DFT results

compound  space group  theory  remark  result
Sr-Ni-Bi compound SrNiBi₄  Pmma  PBE  -  volume of the unit cell (Z = 2) 355.9 Å³
Pt-Cu-Al compound PtCu₂Al  R3̄m  EAM (force field)  doubtful: it relaxed to a cell whose proportions differ from the given one's by over 8%  volume of the unit cell (hexagonal axes) 161.0 Å³; number of atoms in the cell 12; volume per atom 13.42 Å³
silver copper bromide AgCuBr₂  P4̄m2  r2SCAN  -  volume of the unit cell 104.6 Å³; number of formula units Z 1; volume per atom 26.16 Å³
Nb-Mn compound Nb₈Mn  I4/mmm  PBEsol  -  volume of the unit cell (18 atoms) 300.4 Å³
SrNiO3  P63mc  HSE06  -  volume of the unit cell (10 atoms) 120.6 Å³
Li₃SbO₄  Pmn2₁  PET-OMAD-S (machine-learned potential)  -  volume of the unit cell 182.6 Å³; number of formula units Z 2; volume per atom 11.41 Å³
PbSnSSe  C2/m  r2SCAN  doubtful: the cell's symmetry or starting geometry may have kept it from a lower structure  volume of the unit cell 431.6 Å³; number of atoms in the cell 16
lead titanium tin oxide Pb₂TiSnO₆  P4/mmm  SevenNet-0 (machine-learned potential)  -  volume of the unit cell 133.0 Å³; number of atoms in the cell 10
InHOS  P21/m  PBEsol  -  volume of the unit cell (8 atoms) 123.4 Å³
MgGeN2  I-42d  PBEsol  -  volume of the unit cell (Z = 4) 188.3 Å³; volume per atom 11.77 Å³
cesium bismuth fluoride CsBi₂F₇  C2/c  r2SCAN  -  volume of the unit cell (40 atoms) 699.2 Å³
neodymium mercury tin oxide Nd₂HgSnO₆  P4/mmm  PBEsol  -  volume of the unit cell (Z = 1) 142.8 Å³
Er2RhGe2  C2/m  PBE  -  volume of the unit cell (20 atoms) 406.4 Å³; volume per atom 20.32 Å³
Gd-Co-Zn compound Gd₂Co₃Zn₁₄  R3̄m  r2SCAN  -  volume of the unit cell (hexagonal axes, 57 atoms) 853.3 Å³; volume per atom 14.97 Å³
Zr2SiSb3  P-4m2  PBE  -  volume of the unit cell (Z = 1) 134.0 Å³; volume per atom 22.34 Å³
rhombohedral Sb2Te3  R-3m  revPBE+D3  -  volume of the unit cell (hexagonal axes) 459.6 Å³; number of atoms in the cell 15; volume per atom 30.64 Å³
silver copper aluminum oxide AgCu₂AlO₄  I4̄2m  PET-OMat-S (machine-learned potential)  -  volume of the unit cell 185.6 Å³; number of atoms in the cell 16
InGaNAs  P3m1  PET-OMAD-S (machine-learned potential)  -  volume of the unit cell 74.60 Å³; number of formula units Z 1
InAlAsSb  Pm  PBEsol  -  volume of the unit cell 228.5 Å³; number of formula units Z 2
Pb2ZnMoO6  R3m  r2SCAN  -  volume of the unit cell (hexagonal axes) 393.9 Å³; number of formula units Z 3; volume per atom 13.13 Å³
lanthanum yttrium gallium oxide LaY₂GaO₆  P2₁  r2SCAN  -  volume of the unit cell 260.2 Å³; number of formula units Z 2; volume per atom 13.01 Å³
beta-FeSe  P4/nmm  r2SCAN+rVV10  -  volume of the unit cell 84.00 Å³; number of formula units Z 2
MoWPt2  C2/m  PET-OMAD-S (machine-learned potential)  -  volume of the unit cell 239.2 Å³; number of formula units Z 4; volume per atom 14.95 Å³
magnesium titanium boride MgTi₂B₆  P6/mmm  r2SCAN  -  volume of the unit cell (Z = 2) 159.3 Å³; volume per atom 8.850 Å³